Computed values

[PET-MAD-S 1.6 (machine-learned potential)] NaY₂CuS₄ (space group Cmcm): conventional cell volume = 694.0 Å³, number of atoms in the cell = 32, volume per atom = 21.69 Å³
[r²SCAN] La₇InNb₂₄O₇₂ (space group P1): unit cell volume = 1449 Å³, number of formula units Z = 1
[r²SCAN] TiSnF₆ (space group R-3): unit cell volume (hexagonal axes) = 378.2 Å³, number of atoms in the cell = 24
[DFT-LDA] vacancy-ordered double perovskite Cs₂SnBr₆ (space group Fm-3m): unit cell volume (36 atoms) = 1148 Å³
[GGA-PBEsol] Rb₂AgRhI₆ (space group P-3m1): volume of the conventional unit cell (Z = 1) = 380.1 Å³
[r²SCAN+rVV10] Sc2BiO (space group P4/nmm): volume of the unit cell (8 atoms) = 158.8 Å³
[GGA-PBEsol] Hf₂ZrCN₂ (space group I4mm): unit cell volume = 141.9 Å³, number of atoms in the cell = 12
[r²SCAN] Ba3Pt4Sn4 (space group Immm): cell volume = 607.9 Å³, number of formula units Z = 2
[GGA-PBE] YAsS (space group P4/nmm): volume of the conventional unit cell (Z = 2) = 124.7 Å³
[r²SCAN] InGaO₂ (space group R-3m): unit cell volume (hexagonal axes) = 149.5 Å³, number of atoms in the cell = 12
[GFN1-xTB (tight binding)] B2NP (space group Pmm2) (remark: doubtful): cell volume V = 94.27 Å³, number of atoms in the cell = 8
[r²SCAN] BaRh2Ga3 (space group Cmcm): unit cell volume (24 atoms) = 466.6 Å³
[MACE-MPA-0 (machine-learned potential)] CsAuSe (space group Cmcm) (remark: doubtful: it relaxed to a cell whose proportions differ from the given one's by over 8%): unit-cell volume (12 atoms) = 465.9 Å³
[PET-OMAD-S+D3(BJ) (machine-learned potential)] Lu₂Sc₂S₄Br₃Cl (space group Fmm2): volume of the conventional unit cell = 1145 Å³, number of atoms in the cell = 48
[HSE] VCr2 (space group Fd-3m): volume of the unit cell (24 atoms) = 289.4 Å³
[r²SCAN] Co2Si3 (space group P-3m1): cell volume V (Z = 1) = 57.80 Å³
[r²SCAN] Bi2O3 (space group I-43d): cell volume = 875.2 Å³, number of atoms in the cell = 40
[r²SCAN] SnP4O12 (space group C2/c): conventional cell volume = 807.2 Å³, number of atoms in the cell = 68, volume per atom = 11.87 Å³
[HSE] Zr3TiO8 (space group P-43m): volume of the unit cell = 129.8 Å³, number of formula units Z = 1
[r²SCAN+rVV10] Rb₂SrCdBr₆ (space group P2₁/c): unit cell volume (20 atoms) = 689.4 Å³, volume per atom = 34.47 Å³
[Stillinger-Weber (force field)] HgZnSe2 (space group P3m1): cell volume V (4 atoms) = 101.1 Å³
[HSE] In2Ga3Al2P7 (space group R3m): volume of the conventional unit cell (hexagonal axes, Z = 3) = 916.5 Å³, volume per atom = 21.82 Å³
[r²SCAN+rVV10] CuZnMnSnSe4 (space group I-4): cell volume V = 392.8 Å³, number of formula units Z = 2, volume per atom = 24.55 Å³
[PET-OMat-S (machine-learned potential)] fluorite-type PtGa2 (space group Fm-3m): cell volume V (12 atoms) = 218.2 Å³
[RPBE] InGaN₂ (space group P-4m2): volume of the unit cell = 57.47 Å³, number of formula units Z = 1, volume per atom = 14.37 Å³
[r²SCAN] Au₄Cu₅Zn (space group C2/m): conventional cell volume (Z = 2) = 283.7 Å³, volume per atom = 14.18 Å³
[GGA-PBEsol] CaBe₂N₂ (space group I4/mcm): conventional cell volume (20 atoms) = 206.2 Å³
[GGA-PBEsol] CrB-type NbB (space group Cmcm): unit cell volume = 89.76 Å³, number of atoms in the cell = 8
[SevenNet-0 (machine-learned potential)] CuSO4 (space group Cmcm): cell volume = 279.7 Å³, number of atoms in the cell = 24, volume per atom = 11.65 Å³
[r²SCAN] Ba₂CrMoO₆ (space group Fm-3m): unit cell volume (40 atoms) = 510.4 Å³
[r²SCAN] Na₄Sc₃CrSe₈ (space group R-3m): volume of the unit cell (hexagonal axes, 48 atoms) = 1077 Å³
[r²SCAN] BaAu₂Zn₅ (space group Immm): unit-cell volume (16 atoms) = 320.8 Å³